First-principles data

Task: estimate the r2SCAN result for WTi3C4 (space group Amm2).
Answer: cell volume V (16 atoms) 208.3 Å³

Task: estimate the MACE-MPA-0 (machine-learned potential) result for Sr₂RuCdO₆ (space group C2/m, No. 12).
Answer: volume of the unit cell (20 atoms) 280.5 Å³

Task: estimate the r2SCAN result for silver iodate (AgIO₃) (space group R3̄, No. 148).
Answer: unit cell volume (hexagonal axes, 30 atoms) 491.7 Å³ and volume per atom 16.39 Å³

Q: What does PBEsol give for Au₃BiSe₄ (space group I4̄2m, No. 121)?
A: The cell volume V (16 atoms) is 435.6 Å³.

Task: estimate the vdW-DF result for Nb₃Te₄ (space group P6₃/m, No. 176).
Answer: conventional cell volume 391.7 Å³, number of atoms in the cell 14 and volume per atom 27.98 Å³

Task: estimate the r2SCAN+U result for Ni₂ScNbO₆ (space group R32, No. 155).
Answer: unit-cell volume (hexagonal axes) 654.6 Å³ and number of formula units Z 6

Q: What does PBEsol give for Sr₂HfZrO₆ (space group P4/mmm, No. 123)?
A: The unit-cell volume is 139.8 Å³ and the number of atoms in the cell is 10.

Q: What does PBE give for niobium oxydichloride (NbOCl₂) (space group C2/m, No. 12)?
A: The volume of the conventional unit cell is 386.1 Å³ and the number of atoms in the cell is 16.